Computed values

Within hybrid DFT (HSE06), VIrSe4 (C2/m) (remark: another spin order may be lower) is found to have a net moment of 0.87 μB/formula unit.

CaMnCl6 (C2) was studied in DD-r2SCANH, where its magnetic moment per formula unit equals 3.00 μB.

TmNi3In2 (R3m) was studied in DFT (r2SCAN) (remark: 4f moments left out), where its total spin moment per formula unit equals 0.00 μB.

LiMgMn2GeAs (P4mm) was studied in DFT (r2SCAN), where its net magnetic moment equals 0.00 μB per formula unit.

Within DFT (PBE), HfVN2 (P4/mmm) (remark: another spin order may be lower) is found to have a magnetic moment per formula unit of 1.54 μB.

Within HSE06+D3, Li2CdGeSe2S2 (Pmn21) is found to have a net moment of 0.00 μB per formula unit.

Within DFT (PBEsol), AuInO2 (I-42d) is found to have a net moment of 0.00 μB/formula unit.

Cs3RbCaCr3Br6Cl6 (R-3) was studied in r2SCAN+rVV10, where its total spin moment per formula unit equals 12.0 μB.

Sc3B2C3 (Cmmm) was studied in DFT (r2SCAN), where its net magnetic moment per formula unit equals 0.00 μB.

AlSi3C3N (P3m1) was studied in DFT (r2SCAN), where its net magnetic moment equals 0.00 μB/formula unit.

CuCo4FeSe8 (F-43m) was studied in DFT (r2SCAN), where its magnetic moment equals 0.00 μB/formula unit.

Ba2GdInSe5 (Cmc21) was studied in LAK, where its net moment equals 7.00 μB per formula unit.

Within TASK, Fe7Sn (I4/mmm) (remark: another spin order may be lower) is found to have a net magnetic moment of 19.35 μB per formula unit.

Within DFT (r2SCAN), La4Co3RhGe4 (P-42m) is found to have a magnetic moment of 0.79 μB per formula unit.

Within DFT (r2SCAN), orthorhombic GdInO3 is found to have a total spin moment per formula unit of 0.00 μB.

α-B2O3 (P3121) was studied in DFT (r2SCAN), where its total magnetic moment per formula unit equals 0.00 μB.

Within AM05, Heusler MnCo2Si (Fm-3m) is found to have a net magnetic moment of 5.01 μB/formula unit.

Cu2TiGa (Fm-3m) was studied in DFT (r2SCAN), where its total spin moment per formula unit equals 0.00 μB.

Within DFT (r2SCAN), ScTi2C2N (I4/mmm) is found to have a total magnetic moment per formula unit of 0.00 μB.

InMn2Rh3 (P4/mmm) was studied in PBEsol+SOC (remark: another spin order may be lower), where its magnetic moment per formula unit equals 8.24 μB.

Rb2TiN2 (Ibam) was studied in r2SCAN+rVV10, where its total spin moment equals 0.00 μB per formula unit.

MgIn2O4 (Imma) was studied in DFT (r2SCAN), where its total magnetic moment equals 0.00 μB/formula unit.

Within rVV10, Ti3Te4 (R-3m) (remark: other calculations of this phase find no net moment) is found to have a magnetic moment of 3.37 μB/formula unit.

Sr2FeHfO6 (C2/m) was studied in r2SCAN+rVV10, where its total spin moment per formula unit equals 0.00 μB.

Within DFT (r2SCAN), Na2LiCaCuMo3O12 (Ibca) is found to have a net moment per formula unit of 0.00 μB.

Within DFT (r2SCAN), Np3Ga8 (P6/mmm) is found to have a total magnetic moment of 13.54 μB/formula unit.

Within DFT (PBEsol), SrCoGa4 (Pmma) is found to have a total spin moment of 0.00 μB per formula unit.

Cs3Ru2OCl10 (I4/mmm) was studied in r2SCAN+rVV10, where its net moment equals 0.00 μB per formula unit.

Ba2NbTe4 (P21/m) was studied in r2SCAN+rVV10, where its total magnetic moment equals 1.00 μB per formula unit.

Within DFT (r2SCAN), Rb2CaSbO3F3 (R3m) is found to have a net magnetic moment of 0.00 μB per formula unit.

Fe2CoNi4 (Imm2) was studied in DFT (r2SCAN) (remark: another spin order may be lower), where its net magnetic moment equals 10.44 μB/formula unit.

Within hybrid DFT (HSE06), Ba2NF (R-3m) is found to have a net magnetic moment of 0.00 μB per formula unit.